DFT results

Q: What does HSE06 give for orthorhombic Al2Ga3P3Sb2 (space group Imm2)?
A: The computed direct band gap is 0.980 eV.

Q: What does r2SCAN+rVV10 give for amorphous Zn63In26Sn11 oxide (remark: a learned potential made the glass)?
A: The harmonic heat capacity at 500 K is 0.492 J/g·K and the harmonic heat capacity at 600 K is 0.505 J/g·K.

Q: What does GGA-PBEsol give for orthorhombic intermetallic La2LuZr3Ga4 (space group C222)?
A: The bulk modulus is 78 GPa.

Task: estimate the r2SCAN+U result for AgFeZr2F11 (space group C2/m).
Answer: volume 15.0 Å³/atom

Task: estimate the r²SCAN result for La2Ru2Ge2C (space group C2/m).
Answer: Ru NQCC (absolute value) 22.0 MHz, highest Ru NQR frequency 5.86 MHz, electric field gradient V_zz at Ge 9.58 ×10²¹ V/m², Ge quadrupolar asymmetry parameter η_Q 0.33, Ge NQCC (absolute value) 45.4 MHz and highest Ge NQR frequency 7.50 MHz

Q: What does HSE06 give for a random substitutional alloy of Sr3VPO8 (space group R-3m)?
A: The computed band gap including spin-orbit coupling is 5.39 eV.

Task: estimate the r²SCAN result for orthorhombic Sn2PO4Cl (space group Ama2).
Answer: electron effective mass for density of states calculations 1.1 mₑ, conduction band effective density of states N_c at 300 K 2.8e+19 per cm³, energy distance from the lowest conduction band to the next 0.60 eV, m_h* 0.73 mₑ, hole DOS effective mass 0.78 mₑ and valence-band effective DOS at 300 K 1.7e+19 per cm³

Task: estimate the OFR2 result for trigonal scandium aluminum nitride (ScAlN2) (space group P3m1) (-1.5% uniaxial strain along [11-20]).
Answer: E_strain 1.629 meV per atom and uniaxial stress (+ tensile, − compressive) -2.791 GPa

Task: estimate the r²SCAN result for CsK2Bi (space group Fm-3m).
Answer: volume 42.5 Å³/atom

Task: estimate the r²SCAN result for rhombohedral silver aluminum oxide (AgAl31O48) (space group R3).
Answer: mass density 4.13 g/cm3, energy relative to competing phases 28 meV per atom and atomization energy per atom 6.32 eV/atom

Q: What does r2SCAN+rVV10 give for tetragonal francium potassium sulfide (FrKS) (space group P4/nmm)?
A: The electric field gradient V_zz at S is 0.22 ×10²¹ V/m², the S quadrupolar asymmetry parameter η_Q is 0.00, the S NQCC (absolute value) is 0.367 MHz and the highest S NQR frequency is 0.183 MHz.

Task: estimate the r²SCAN result for tetragonal B2AsP (space group I-42d).
Answer: formation energy per atom -0.29 eV/atom

Q: What does r²SCAN give for the (101) surface of Pd5AgZn4 (space group P4/mmm) (11.4 Å film)?
A: The computed band gap is 0.00 eV.

Q: What does r2SCAN+rVV10 give for Ca4SnBi2 (space group C2/m)?
A: The electric field gradient V_zz at Sn is 40.8 ×10²¹ V/m², the Sn quadrupolar asymmetry parameter η_Q is 0.25, the electric field gradient V_zz at Bi is 44.3 ×10²¹ V/m², the Bi quadrupolar asymmetry parameter η_Q is 0.03, the Bi NQCC (absolute value) is 452 MHz and the highest Bi NQR frequency is 75.4 MHz.

Q: What does r²SCAN give for rhombohedral KH3Cl4 (space group R-3c)?
A: The electron effective mass is 0.47 mₑ.

Task: estimate the r2SCAN with HSE06 band edges result for a native Zn interstitial in triclinic RbZn2HP2O8 (space group P-1) (remark: further charges may be stable).
Answer: (0/2+) charge transition level above the VBM 2.97 eV and (0/2+) charge transition level below the CBM 2.99 eV

Task: estimate the r2SCAN+rVV10 result for monoclinic C19H16O (space group Cc).
Answer: electron mass parallel to the b-axis 1.0 mₑ and m_e*[001] 2.4 mₑ

Task: estimate the HSE06+D3 result for triclinic ZnPS3 (space group P-1).
Answer: computed direct band gap 4.063 eV

Task: estimate the LAK result for orthorhombic intermetallic Hf2MoTl (space group Cmmm).
Answer: average DOS within approximately ±0.4 eV of the Fermi level 0.476 states/eV per atom

Task: estimate the r2SCAN+rVV10 with HSE06 band edges result for Im-3m Mo(100) on I-43d Bi4Si3O12(100) (remark: this method failed a lab check: a barrier's change between two metals on one substrate).
Answer: barrier height Φ_Bn 1.98 eV and barrier height Φ_Bp 2.86 eV

Q: What does HSE06 give for substitutional Mg on the Si site complexed with substitutional Ti on the Si site in β-Si3N4 (remark: some electrons of Mg_Si–Ti_Si(-3) may be the host's own)?
A: The total magnetic moment in charge state -3 is 1 Bohr magnetons.

Task: estimate the r²SCAN result for tetragonal ZrLa2N2S2 (space group I4/mmm) (remark: has imaginary modes).
Answer: phonon ω_min (imaginary modes negative) -183 1/cm, maximum phonon frequency 832 1/cm and highest Γ-point LO phonon wavenumber 655 1/cm

Q: What does r2SCAN+SOC give for holes in monoclinic strontium calcium hafnium oxide (SrCa3Hf4O12) (space group Pm)?
A: The thermoelectric power (TEP) at 900 K with doping of 1e+18 per cubic centimetre is 857 uV/K, the thermoelectric power (TEP) at 900 K with doping of 1e+19 per cubic centimetre is 659 uV/K, the thermoelectric power (TEP) at 900 K with doping of 1e+20 per cubic centimetre is 461 uV/K and the thermoelectric power (TEP) at 900 K with doping of 1e+21 per cubic centimetre is 269 uV/K.

Q: What does r²SCAN give for tetragonal intermetallic ZrAu (space group P4/mmm)?
A: The volume is 19.6 Å³/atom.

Task: estimate the HSE06 result for monoclinic HfLi2CaSrSe5 (space group Cm).
Answer: volume 23.6 Å³/atom

Q: What does HSE06 give for B on Mg's site next to F on O's site in MgO (space group Fm-3m) (remark: B_Mg–F_O(-2) can rearrange into a lower defect; B_Mg–F_O can rearrange into a lower defect; at or just beyond a band edge in HSE06)?
A: The (2-/-) charge transition level above the VBM is 6.60 eV and the (2-/-) charge transition level below the CBM is -0.06 eV.

Task: estimate the HSEsol result for cubic intermetallic HfPd3 (space group Pm-3m).
Answer: average DOS within approximately ±0.4 eV of the Fermi level 0.252 states/eV per atom

Task: estimate the r2SCAN+rVV10 result for rhombohedral thallium terbium selenide (TlTbSe2) (space group R-3m) (at 300 K).
Answer: cubic-to-harmonic force ratio in percent at classical thermal displacements 21, percentage contribution of four-phonon processes to the scattering of heat-carrying phonons 20 and coherence contribution to lattice thermal conductivity in percent 4

Q: What does r²SCAN give for Fe2Rh5Cu (space group I4/mmm)?
A: The formation energy per atom is -0.04 eV/atom.

Task: estimate the SevenNet-0 (machine-learned potential) result for Sr2LuRuO6 (space group P4/mmm) (remark: not the ground state; without LO-TO splitting).
Answer: top zone-centre optical mode 731 1/cm

Q: What does r²SCAN give for tetragonal calcium tin oxide (Ca5Sn3O) (space group I4/mcm)?
A: The electric field gradient V_zz at O is -0.15 ×10²¹ V/m², the O quadrupolar asymmetry parameter η_Q is 0.00, the O NQCC (absolute value) is 0.093 MHz and the highest O NQR frequency is 0.028 MHz.

Task: estimate the r²SCAN result for tetragonal Ga2Cu2Ni2TiHf (space group P-4m2).
Answer: λ at the reflectance dip 520 nm and minimum reflectance of the dip 41 %